First-principles data

crystal & space group & theory & result \\
\hline
HfZrAu$_{2}$Ga$_{2}$ intermetallic & P$\bar{6}$m2 & DFT (r2SCAN) & energy above hull 0.0 meV/atom; cohesive energy 4.74 eV/atom; states at Fermi level 0.29 per eV per atom; unenhanced Sommerfeld coefficient 4.14 mJ/(mol K²); density 12.12 g/cm³; formation energy with spin-orbit coupling -0.675 eV/atom \\
CoRh2Ge4 & C2/m & DFT (r2SCAN) & energy above hull 65 meV/atom; cohesive energy 4.73 eV/atom; states at Fermi level 0.36 per eV per atom; unenhanced Sommerfeld coefficient 5.95 mJ/(mol K²); density 8.21 g/cm³ \\
SrAg3S3 & R-3 & DFT (r2SCAN) & energy above hull 101 meV/atom; cohesive energy 3.44 eV/atom; states at Fermi level 0.72 per eV per atom; unenhanced Sommerfeld coefficient 11.83 mJ/(mol K²); density 5.17 g/cm³ \\
ZrPt$_{6}$Zn intermetallic & P4/mmm & DFT (r2SCAN) & energy above hull 0.0 meV/atom; cohesive energy 5.94 eV/atom; states at Fermi level 0.66 per eV per atom; unenhanced Sommerfeld coefficient 12.48 mJ/(mol K²); density 17.76 g/cm³; formation energy with spin-orbit coupling -0.750 eV/atom \\
ScRu3Al2 & Cmmm & DFT (r2SCAN) & energy above hull 9 meV/atom; cohesive energy 5.67 eV/atom; states at Fermi level 0.83 per eV per atom; unenhanced Sommerfeld coefficient 11.70 mJ/(mol K²); density 7.78 g/cm³ \\
CoRhPt intermetallic & C2/m & DFT (r2SCAN) & energy above hull 24 meV/atom; cohesive energy 5.35 eV/atom; states at Fermi level 0.73 per eV per atom; unenhanced Sommerfeld coefficient 5.16 mJ/(mol K²); density 14.57 g/cm³; formation energy with spin-orbit coupling -0.063 eV/atom \\
hafnium zirconium phosphide (HfZrP) & Pnma & DFT (r2SCAN) & energy above hull 12 meV/atom; cohesive energy 6.29 eV/atom; states at Fermi level 0.59 per eV per atom; unenhanced Sommerfeld coefficient 4.17 mJ/(mol K²); density 9.03 g/cm³; formation energy with spin-orbit coupling -1.143 eV/atom \\
Li3Cr2UTe6 & #12 & r²SCAN+rVV10 & energy above hull 32 meV/atom; cohesive energy 3.63 eV/atom; states at Fermi level 0.09 per eV per atom; unenhanced Sommerfeld coefficient 2.4 mJ/(mol K²); density 6.18 g/cm³; formation energy with spin-orbit coupling -0.833 eV/atom \\
Ca$_{4}$Bi$_{3}$ intermetallic & I$\bar{4}$3d & r²SCAN+rVV10 & energy above hull 0.0 meV/atom; cohesive energy 3.39 eV/atom; states at Fermi level 0.71 per eV per atom; unenhanced Sommerfeld coefficient 11.76 mJ/(mol K²); density 5.92 g/cm³; formation energy with spin-orbit coupling -1.046 eV/atom \\
lanthanum manganese iron germanide (La$_{2}$Mn$_{3}$FeGe$_{4}$) & P$\bar{4}$m2 & DFT (r2SCAN) & energy above hull 21 meV/atom; cohesive energy 4.36 eV/atom; states at Fermi level 0.34 per eV per atom; unenhanced Sommerfeld coefficient 8.0 mJ/(mol K²); density 6.76 g/cm³ \\
Nb2Pt9Cu & P4/mmm & DFT (r2SCAN) & energy above hull 11 meV/atom; cohesive energy 6.21 eV/atom; states at Fermi level 0.43 per eV per atom; unenhanced Sommerfeld coefficient 12.1 mJ/(mol K²); density 18.18 g/cm³; formation energy with spin-orbit coupling -0.529 eV/atom \\
YScRuRh intermetallic & P4mm & DFT (r2SCAN) & energy above hull 29 meV/atom; cohesive energy 5.67 eV/atom; states at Fermi level 0.48 per eV per atom; unenhanced Sommerfeld coefficient 4.48 mJ/(mol K²); density 7.79 g/cm³ \\